{"compound": "SrPd3Hf4O12", "space_group": "Im-3", "method": "DFT-r2SCAN", "field gradient Vzz (Sr) [×10²¹ V/m²]": 0.00, "field gradient Vzz (Hf) [×10²¹ V/m²]": -8.47, "field gradient's asymmetry (Hf)": 0.00, "quadrupole coupling size (Hf) [MHz]": 690, "highest NQR line (Hf) [MHz]": 148, "field gradient Vzz (O) [×10²¹ V/m²]": 7.08}
{"compound": "Ca2MnTiO6", "space_group": "I4/m", "method": "r2SCAN+U", "field gradient Vzz (Ca) [×10²¹ V/m²]": -3.09, "field gradient's asymmetry (Ca)": 0.00, "quadrupole coupling size (Ca) [MHz]": 3.05, "highest NQR line (Ca) [MHz]": 0.654, "field gradient Vzz (Mn) [×10²¹ V/m²]": 0.67, "field gradient's asymmetry (Mn)": 0.00}
{"compound": "Cs3Nb2Br9", "space_group": "P6_3/mmc", "method": "r2SCAN+rVV10", "field gradient Vzz (Nb) [×10²¹ V/m²]": -9.84, "field gradient's asymmetry (Nb)": 0.01, "quadrupole coupling size (Nb) [MHz]": 76.1, "highest NQR line (Nb) [MHz]": 12.7}
{"compound": "CaMoSbO6", "space_group": "C2/c", "method": "r2SCAN+U", "field gradient Vzz (Ca) [×10²¹ V/m²]": 2.01, "field gradient's asymmetry (Ca)": 0.73, "quadrupole coupling size (Ca) [MHz]": 1.98, "highest NQR line (Ca) [MHz]": 0.400, "field gradient Vzz (Mo) [×10²¹ V/m²]": 7.66, "field gradient's asymmetry (Mo)": 0.38}
{"compound": "Cs2PbCdF6", "space_group": "Fm-3m", "method": "DFT-r2SCAN", "field gradient Vzz (Cs) [×10²¹ V/m²]": 0.00, "field gradient Vzz (Pb) [×10²¹ V/m²]": 0.00, "field gradient Vzz (Cd) [×10²¹ V/m²]": 0.00, "field gradient Vzz (F) [×10²¹ V/m²]": 6.20, "field gradient's asymmetry (F)": 0.00}
{"compound": "BaLa2(Te3O8)(TeO3)2", "space_group": "C2/c", "method": "DFT-r2SCAN", "field gradient Vzz (Ba) [×10²¹ V/m²]": -10.3, "field gradient's asymmetry (Ba)": 0.62, "quadrupole coupling size (Ba) [MHz]": 58.8, "highest NQR line (Ba) [MHz]": 31.2, "field gradient Vzz (La) [×10²¹ V/m²]": 4.19, "field gradient's asymmetry (La)": 0.96}
{"compound": "Sc3Ni2", "space_group": "R-3", "method": "DFT-r2SCAN", "field gradient Vzz (Ni) [×10²¹ V/m²]": -5.43, "field gradient's asymmetry (Ni)": 0.40, "quadrupole coupling size (Ni) [MHz]": 21.3, "highest NQR line (Ni) [MHz]": 10.9}
{"compound": "Y2NiPtAl4", "space_group": "Amm2", "method": "DFT-r2SCAN", "field gradient Vzz (Ni) [×10²¹ V/m²]": 2.79, "field gradient's asymmetry (Ni)": 0.19, "quadrupole coupling size (Ni) [MHz]": 10.9, "highest NQR line (Ni) [MHz]": 5.50}